## RhPd2Zn3 (P4/mmm)
r²SCAN results
V_zz at the Rh nucleus: 1.75 ×10²¹ V/m²
Rh quadrupolar asymmetry parameter η_Q: 0.00
V_zz at the Pd nucleus: -2.12 ×10²¹ V/m²
Pd quadrupolar asymmetry parameter η_Q: 0.00
magnitude of e²qQ/h at the Pd site: 33.8 MHz
highest zero-field quadrupole resonance frequency of the Pd nuclei: 10.1 MHz

## ScMn5Pt6 (Cmmm)
r²SCAN results
DOS at the Fermi level (SOC included): 0.26 per eV per atom
E_coh with spin-orbit coupling: 5.07 eV per atom

## Y2Cu4Ga3Si (P-4m2)
r²SCAN results
4d orbital population per Y atom (occupied states): 2.2
band center ε_4d − E_F of occupied Y states: -2.43 eV
3d orbital population per Cu atom (occupied states): 9.7
band center ε_3d − E_F of occupied Cu states: -3.56 eV
4s orbital population per Ga atom (occupied states): 1.2
band center ε_4s − E_F of occupied Ga states: -6.75 eV

## Ta2VF12 (P-1), (001) surface, ending in F over F, F and Ta, from the bulk band edges
HSE results
surface ionization energy: 6.68 eV

## C14 Laves phase ScTc2
r²SCAN results
interband ε_2 at 3 eV: 20
interband ε_2 at 5 eV: 11

## F-43m InSb(110) on I-42d ZnSnSb2(110)
r2SCAN+rVV10 results
work of interfacial separation: 1.20 J/m²
shortest distance across the interface: 2.60 Å
potential step due to the interface dipole: -0.180 eV

## C14H16CuN6S2 (Cmc21)
r2SCAN+rVV10 results
minimum N–H interatomic distance: 1.01 Å
minimum C–H interatomic distance: 1.08 Å
minimum C–N interatomic distance: 1.17 Å
minimum C–S interatomic distance: 1.62 Å
minimum Cu–N interatomic distance: 1.94 Å

## LiHfIrGe (F-43m), +1.5% [001]/[110] shear strain
GGA-PBEsol results
min. optical phonon freq. at Γ (imag. as negative): 160.2 cm⁻¹
direction-averaged optical dielectric constant: 16.83
long-wavelength index of refraction (isotropic average): 4.102

## Ba3Sr12Ca (P4/mmm)
r²SCAN results
avg. Bader vol. (Ba): 51.9 Å³
avg. Bader vol. (Sr): 58.1 Å³
avg. Bader vol. (Ca): 80.0 Å³

## TaNb5 (Cmmm)
r²SCAN results
lightness (L*): 77
color coordinate a*: 2
b* coordinate in CIELAB colour space: -4
C*: 4

## BaV2P2 (I4/mmm)
r²SCAN results
ρλ along the worst axis: 157 ×10⁻¹⁶ Ω m²

## GdThPd2 (Amm2)
r²SCAN results
hyperbolic spectral bandwidth Δ(ħω): 0.00 eV
mean ε2 over 800–2500 nm (interband only, no Drude term): 33

## BaSbF5 (Pbcm), electrons
r2SCAN with spin–orbit coupling results
Seebeck coefficient at 900 K and a carrier concentration of 1e+18 cm⁻³: -675 μV K⁻¹
Seebeck coefficient at 900 K and a carrier concentration of 1e+19 cm⁻³: -477 μV K⁻¹
Seebeck coefficient at 900 K and a carrier concentration of 1e+20 cm⁻³: -286 μV K⁻¹
Seebeck coefficient at 900 K and a carrier concentration of 1e+21 cm⁻³: -111 μV K⁻¹

## C15H14Br2N2O3 (P-1)
r2SCAN+rVV10 shifted to the HSE06 gap results
long-wavelength refractive index: 1.86
ε_∞: 3.46
589 nm refractive index: 1.96
optical anisotropy Δn in the long-wavelength limit: 0.603
optical birefringence at 589 nm: 0.760
constringence: 10

## Zn3Ge3N2 (P1)
the learned potential PET-MAD, at its own relaxed structure and not DFT's results
V_0 (MLIP-relaxed structure): 15.21 Å^3/atom
formation energy ΔE_f with structures relaxed and evaluated by a machine-learned interatomic potential: -0.049 eV per atom
MLIP energy above competing phases (MLIP-relaxed structures): 124 meV/atom

## Ca2VO3 (P-3m1), (10-12) surface
r2SCAN+U results
surface energy γ: 0.92 J/m²

## amorphous Ta72Ba28 oxide
r2SCAN+rVV10 results
remark: a learned potential made the glass
density: 7.15 g/cm^3

## K3Pr2AcO6 (C2/m)
r2SCAN shifted to the HSE06 gap results
remark: 4f levels left out
photon energy at which the direct absorption coefficient reaches 1 μm⁻¹: 5.06 eV
theoretical onset energy in excess of the band gap E_g: 0.05 eV
photon energy at which the direct absorption coefficient reaches 10 μm⁻¹: 5.42 eV
589 nm absorption coefficient due to k-conserving transitions: 0.00 per μm
ideal solar conversion efficiency of a 0.5 micron thick PV cell without phonon-assisted absorption: 0.0 %

## 4H-BaMnO3 (P63/mmc)
HSE results
theoretical E_gap: 3.38 eV

## CuAu-ordered GaAlAs2, holes in the valence band
HSE06 with spin–orbit coupling results
Seebeck coefficient at 900 K and a carrier concentration of 1e+18 cm⁻³: 649 μV K⁻¹
Seebeck coefficient at 900 K and a carrier concentration of 1e+19 cm⁻³: 451 μV K⁻¹
Seebeck coefficient at 900 K and a carrier concentration of 1e+20 cm⁻³: 263 μV K⁻¹
Seebeck coefficient at 900 K and a carrier concentration of 1e+21 cm⁻³: 116 μV K⁻¹

## RbPtPaS3 (Cmcm)
r2SCAN+rVV10 results
theoretical direct band gap: 0.74 eV
theoretical band gap including spin-orbit coupling: 0.45 eV

## Na2CaGe (Fm-3m)
PET-OMAD-S (machine-learned potential) results
remark: without LO-TO splitting
maximum zone-center phonon frequency (no LO-TO splitting): 199 cm⁻¹

## Li3AgBr4 (Pmn21)
r2SCAN+rVV10 shifted to the HSE06 gap results
long-wavelength refractive index: 1.74
ε_∞: 3.04
589 nm refractive index: 1.77
optical anisotropy Δn in the long-wavelength limit: 0.007
optical birefringence at 589 nm: 0.008
constringence: 34

## Zr2Pd2GaBi (I-42d)
r²SCAN results
average ion-clamped dielectric constant: 20.23